Formula, Space group, Method, Result
CaRhCu, Imma, r²SCAN, product of resistivity and electron mean free path along the least favourable axis 17.9 ×10⁻¹⁶ Ω m²
B2CRh2Th, I4/mmm, r²SCAN, product of resistivity and electron mean free path along the least favourable axis 22.8 ×10⁻¹⁶ Ω m²
Ca2LaAu, Pnma, r²SCAN, product of resistivity and electron mean free path along the least favourable axis 40.7 ×10⁻¹⁶ Ω m²; degree of transport spin polarisation 17 %
Sb3SiZr2, P-4m2, r²SCAN, product of resistivity and electron mean free path along the least favourable axis 93.1 ×10⁻¹⁶ Ω m²
Ca4Pd3Zn, Pmm2, r²SCAN, product of resistivity and electron mean free path along the least favourable axis 28.0 ×10⁻¹⁶ Ω m²
Mg5NiY, Cmcm, r²SCAN, product of resistivity and electron mean free path along the least favourable axis 26.9 ×10⁻¹⁶ Ω m²
Sc2SnY, Cmcm, r²SCAN, product of resistivity and electron mean free path along the least favourable axis 111 ×10⁻¹⁶ Ω m²
Cu4Si4Sr3, Immm, r²SCAN, product of resistivity and electron mean free path along the least favourable axis 29.8 ×10⁻¹⁶ Ω m²